DFT results

compound & space group & system & method & remark & result \\
\hline
cubic GaAl₃As₄ & P-43m & As self-interstitial (Asᵢ) & r²SCAN with HSE06 band edges & further charges may be stable & (+/-) defect level above the top of the valence band 1.08 eV; (+/-) defect level below the bottom of the conduction band 0.82 eV \\
4H-carborundum & - & O-Si pair (OC–SiC) & r2SCAN & - & (2+/0) defect level above the top of the valence band 1.19 eV \\
monoclinic Ca₃WO₆ (tricalcium tungstate) & P2₁/c & substitutional N impurity at the O site (NO), Wyckoff 4e, x = 0.26, y = 0.73, z = 0.43 & r²SCAN with HSE06 band edges & - & (3+/2+) defect level above the top of the valence band 1.78 eV; (3+/2+) defect level below the bottom of the conduction band 2.90 eV \\
orthorhombic TlAgTe & Pnma & Te-on-Tl antisite defect (TeTl) & r²SCAN+rVV10 with HSE06 band edges & - & (+/-) defect level above the top of the valence band 0.22 eV; (+/-) defect level below the bottom of the conduction band 0.87 eV \\
triclinic Al₁₇O₂₁N₃ & P1 & N-on-Al antisite defect (NAl), crystallographic site 1a located at 0.74, 0.37, 0.51 & r²SCAN with HSE06 band edges & further charges may be stable & (+/0) defect level above the top of the valence band 1.08 eV; (+/0) defect level below the bottom of the conduction band 4.79 eV; (0/-) defect level above the top of the valence band 3.24 eV; (0/-) defect level below the bottom of the conduction band 2.63 eV; (-/2-) defect level above the top of the valence band 3.77 eV; (-/2-) defect level below the bottom of the conduction band 2.10 eV \\
orthorhombic SrS₃ (strontium trisulfide) & Aea2 & substitutional N impurity at the S site (NS), Wyckoff 8b, (x, y, z) = (0.14, 0.17, 0.64) & HSE06 & further charges may be stable & (0/-) defect level above the top of the valence band 1.06 eV; (0/-) defect level below the bottom of the conduction band 0.96 eV \\
Ta2PdS6 & C2/m & interstitial H & HSE06 & - & (+/0) defect level above the top of the valence band 0.29 eV; (+/0) defect level below the bottom of the conduction band 0.02 eV \\
tetragonal HgZnSe₂ & I-42d & Se-on-Zn antisite defect (SeZn) & HSE06 & further charges may be stable & (2+/+) defect level above the top of the valence band 0.27 eV; (2+/+) defect level below the bottom of the conduction band 0.73 eV; (+/0) defect level above the top of the valence band 0.43 eV; (+/0) defect level below the bottom of the conduction band 0.58 eV \\
zinc-blende SiGe & F-43m & P on Si's site next to interstitial H, an ordered alloy & HSE06 & P_Si–H_i(+2) can rearrange into a lower defect & (2+/0) defect level above the top of the valence band 0.11 eV; (2+/0) defect level below the bottom of the conduction band 0.99 eV \\
hexagonal MoSeS (molybdenum sulfoselenide) & P-6m2 & S vacancy (VS) & r²SCAN+rVV10 with HSE06 band edges & - & (0/-) defect level above the top of the valence band 0.77 eV; (0/-) defect level below the bottom of the conduction band 0.22 eV \\
orthorhombic BaLaAgSe₂S & Cmcm & Ba vacancy (VBa) & DD-RSH-CAM & - & (0/2-) defect level above the top of the valence band 0.58 eV; (0/2-) defect level below the bottom of the conduction band 2.03 eV \\
tetragonal scheelite BiVO4 & I41/a & interstitial V & DD-RSH-CAM & - & (0/-) defect level above the top of the valence band 3.41 eV \\
monoclinic gallia & - & interstitial Ag (Agᵢ) & HSE06 & - & (3+/2+) defect level above the top of the valence band 0.45 eV; (3+/2+) defect level below the bottom of the conduction band 3.75 eV; (2+/+) defect level above the top of the valence band 0.94 eV; (2+/+) defect level below the bottom of the conduction band 3.26 eV; (+/0) defect level above the top of the valence band 4.18 eV; (+/0) defect level below the bottom of the conduction band 0.03 eV \\
trirutile-type magnesium ditantalate & - & Ta vacancy (VTa) & HSE06 & further charges may be stable & (0/5-) defect level above the top of the valence band 1.62 eV; (0/5-) defect level below the bottom of the conduction band 2.78 eV \\
monoclinic Ca₅(BO₃)₃F & Cm & B vacancy (VB), crystallographic site 2a located at 0.35, 0, 0.68 & r²SCAN with HSE06 band edges & - & (2-/3-) defect level above the top of the valence band 3.96 eV; (2-/3-) defect level below the bottom of the conduction band 2.08 eV \\
α-aluminium oxide & - & substitutional Y impurity at the Al site (YAl) & DD-RSH-CAM & - & (+/0) defect level above the top of the valence band 1.80 eV; (+/0) defect level below the bottom of the conduction band 8.26 eV; (0/2-) defect level above the top of the valence band 9.62 eV; (0/2-) defect level below the bottom of the conduction band 0.43 eV \\